Simulation summary

[r²SCAN+rVV10 and PBEsol+U] CrSiSe3 [R-3]: strongest infrared line = 430 cm-1, strongest infrared line's intensity = 539 km/mol, total infrared intensity = 830 km/mol, highest polar longitudinal frequency = 442 cm-1
[MACE-MPA-0+D3(BJ) (machine-learned potential)] Sn2TiS2Se4 [P-3m1], +3% biaxial strain in the (0001) plane, other dimensions held: lowest optical phonon at the zone centre (negative if imaginary) = -44.88 cm⁻¹
[r²SCAN] Ni12Pt2Si7 [No. 174], substitutional Co on the Ni site (Co(Ni)) (site 4 of 4), 8.33% Co: density of states within about 0.4 eV of the Fermi level = 0.449 states/eV per atom, spin polarisation near the Fermi level = -7.77 %, net spin moment of the cell = 0.994 μB, largest spin moment on one atom = 1.167 μB
[HSE06] Al2Mo4TaW [No. 166], neutral Al vacancy (V(Al)), 32-atom cell: density of states within about 0.4 eV of the Fermi level = 0.442 states/eV per atom
[PET-OMat-S (machine-learned potential)] LaZnAlGaGe [P4mm], 1 + 1 superlattice: bulk modulus = 67 GPa
[r²SCAN] Ni4Sn3Sb [Cm]: formation energy = -0.25 eV/atom
[r²SCAN+rVV10] AlBi2Y6 [No. 189]: field gradient Vzz (Al) = -2.69 ×10²¹ V/m², field gradient's asymmetry (Al) = 0.00, quadrupole coupling size (Al) = 9.54 MHz, highest NQR line (Al) = 2.86 MHz, field gradient Vzz (Bi) = 4.03 ×10²¹ V/m², field gradient's asymmetry (Bi) = 0.00
[r²SCAN] H4MgYb [No. 36]: distance to the next valence band = 0.02 eV
[r²SCAN+U] HgMgO2 [No. 166]: computed band gap = 2.40 eV
[r²SCAN] (010) EuPdTl2 surface [No. 63], terminated by Eu over 2 Tl: surface energy = 0.55 J/m2
[r²SCAN+rVV10] CaIn4S8Sn [No. 160]: volume = 24.7 Å³/atom
[HSE06+SOC] Se4TiZr [No. 10], electrons in the conduction band: Seebeck coefficient at 600 K (doping 1e+18 per cm³) = 66 μV/K, Seebeck coefficient at 600 K (doping 1e+19 per cm³) = -222 μV/K, Seebeck coefficient at 600 K (doping 1e+20 per cm³) = -263 μV/K, Seebeck coefficient at 600 K (doping 1e+21 per cm³) = -121 μV/K
[r²SCAN+rVV10, with independent particles] AlHo2S [No. 166]: film's extinction coefficient k at 365 nm = 1.96, film's refractive index n at 365 nm = 1.96
[r²SCAN] lutetium calcium oxyborate [No. 8]: bulk modulus = 112 GPa
[r²SCAN] copper dialuminide [No. 62]: unscreened plasma energy of free electrons = 7.89 eV, least unscreened plasma energy over polarisations = 5.93 eV, lowest plasmon = 16.29 eV, plasmonic quality −ε1/ε2 at 633 nm = 0.68, sunlight absorbed by an opaque piece = 22 %, daylight through a 10 nm film = 12 %
[SOGGA] (10-10) Al3AuPt2Zr3 surface [No. 189], 17.7 Å film: density of states within about 0.2 eV of the Fermi level = 0.582 states/eV per atom